Simulation summary

With r2SCAN, we obtain for amorphous SiO2/predominantly crystalline HfO2 with an oxide layer of 75% silver and 25% strontium (remark: a learned potential made the glass) a Vth shift of -1.051 V, a thickness added by the inserted layer of 2.067 Å and a (E − E_crystalline oxide) per cation of -0.328 eV.

With r2SCAN, we obtain for amorphous SiO2/predominantly crystalline HfO2 with an oxide layer of 50% lutetium and 50% magnesium (remark: a learned potential made the glass) a Vth shift of -0.289 V, a thickness added by the inserted layer of 1.991 Å and a (E − E_crystalline oxide) per cation of 0.167 eV.

With r2SCAN, we obtain for a-SiO2/largely crystalline HfO2 with a layer of BaO_x at an areal cation density of 10.9×10¹⁴/cm² (remark: a learned potential made the glass; this method failed its lab check) a Vth shift of -1.905 V, a thickness added by the inserted layer of 4.693 Å and a (E − E_crystalline oxide) per cation of -1.167 eV.

With r2SCAN, we obtain for amorphous SiO2/predominantly crystalline HfO2 with an oxide layer of 50% gallium and 50% indium (remark: a learned potential made the glass) a Vth shift of -0.091 V, a thickness added by the inserted layer of 2.181 Å and a (E − E_crystalline oxide) per cation of 0.362 eV.